TASK predicts that a (001) slab of Cr2As [P4/nmm] (18.7 Å thick film) (remark: doubtful) has a density of states within about 0.2 eV of the Fermi level of 0.682 states/eV per atom, a spin polarisation near the Fermi level of 51.60 % and a largest spin moment on one atom of 3.615 μB.
r²SCAN predicts that a (11-20) slab of Na6AsBi [P-6m2] (7.9 Å thick film) has a surface ionization energy of 3.50 eV.
r2SCAN+rVV10 predicts that Cs2SiTeSeS [C2/m] has an electron effective mass of 1.40 electron masses.
HSE06 predicts that PbHgZn2S4 [R3m] (on the lattice of CdHgZn2S4) (remark: without LO-TO splitting) has a highest zone-center phonon of 366 cm⁻¹.
r2SCAN+rVV10 gives Ba2InBiO [P21/m] a mean on site force constant (Ba) of 68 N/m, a mean on site force constant (In) of 100 N/m, a mean on site force constant (Bi) of 67 N/m and a mean on site force constant (O) of 91 N/m.
r2SCAN+rVV10 with HSE06 band edges gives ZrSSe on WS2 an electron barrier from the lower sheet into the upper of -1.110 eV.
HSE06 gives RbUBr5 [C2/c] a calculated least direct gap of 3.25 eV.
r²SCAN predicts that TaNi4Zn3 [P4/mmm] has a resistivity times mean free path along worst axis of 10.5 ×10⁻¹⁶ Ω m².
r²SCAN predicts that Hf3NbC4 [R-3m] has a states at the Fermi level per eV per atom of its element (Hf 5d) of 0.15, a states at the Fermi level per eV per atom of its element (Nb 4d) of 0.67 and a states at the Fermi level per eV per atom of its element (C 2p) of 0.16.
r²SCAN predicts that NbPdPt [Cmcm] has a shear modulus of 95.8 GPa, a Young's modulus of 253 GPa, a Poisson ratio of 0.32, a density of 13.9 g/cm³, a hydrostatic bulk modulus of 237 GPa and a universal anisotropy index of 0.23.
r2SCAN+rVV10 shifted to the HSE06 gap gives C6H16AuBF4N4 [C2/c] a refractive index at long wavelengths of 1.70, an electronic permittivity of 2.89, a refractive index at 589 nm of 1.78, a birefringence at long wavelengths of 0.040, a birefringence at 589 nm of 0.177 and a Abbe number of 6.2.
r²SCAN predicts that LaRh2As [Cmcm] has an elastic constant (C11) of 190 GPa, an elastic constant (C12) of 107 GPa, an elastic constant (C13) of 94.2 GPa, an elastic constant (C22) of 210 GPa, an elastic constant (C23) of 116 GPa and an elastic constant (C33) of 201 GPa.
PBEsol gives Ti2CoPd [P4/mmm] a bulk modulus of 183 GPa.
r²SCAN gives BaCuF6 [R-3m] a states at the Fermi level of 0.56 per eV per atom.
r²SCAN gives La2Ir5Ga2 [R-3m] an absorption of a small sphere in water (400 to 700 nm) of 15 μm²/μm³ and an absorption of a small sphere in water (700 to 1350 nm) of 3.5 μm²/μm³.
HSE06 gives potassium hexafluoropalladate(IV) [Fm-3m] a Poisson's ratio (Hill average) of 0.295, a longitudinal speed of sound in a polycrystal of 3.039 km/s, a transverse speed of sound in a polycrystal of 1.637 km/s and an elastic Debye temperature of 214.8 K.